formula & symmetry & theory & result \\
\hline
Sr$_{2}$NH & Fd-3m, no. 227 & r²SCAN & conventional cell volume (64 atoms) 1264 Å³ \\
HfWOs$_{2}$ & Fm-3m, no. 225 & r²SCAN & conventional cell volume 256.0 Å³; number of atoms in the cell 16 \\